Computed values

crystal  symmetry  functional  result
rhombohedral potassium silver bismuth antimonide (K<sub>3</sub>Ag<sub>3</sub>BiSb)  R3m, #160  DFT (r2SCAN)  conventional cell volume (hexagonal axes, Z = 3) 758.2 Å³
rhombohedral Zr<sub>2</sub>Pt<sub>2</sub>GeC  R3m, #160  DFT-PBEsol  conventional cell volume (hexagonal axes, Z = 3) 319.9 Å³
tetragonal LaPd<sub>2</sub>Al<sub>2</sub> intermetallic  P4/nmm, #129  r2SCAN+rVV10  conventional cell volume (Z = 2) 195.2 Å³
orthorhombic CuAuIn<sub>2</sub> intermetallic  Cmmm, #65  SevenNet-0 (machine-learned potential)  conventional cell volume 516.3 Å³; number of atoms in the cell 24; volume per atom 21.51 Å³
L12 NbRu3  Pm-3m  DFT-PBEsol  conventional cell volume 57.09 Å³; number of formula units Z 1
LaRhH4  Immm  DFT (r2SCAN)  conventional cell volume 132.0 Å³; number of formula units Z 2
V4Cr3Mo2  Cm  vdW-DF2  conventional cell volume 251.6 Å³; number of formula units Z 2; volume per atom 13.98 Å³
monoclinic In<sub>3</sub>Ga<sub>3</sub>As<sub>5</sub>Sb  Pm, #6  DFT-PBE  conventional cell volume 332.2 Å³; number of formula units Z 1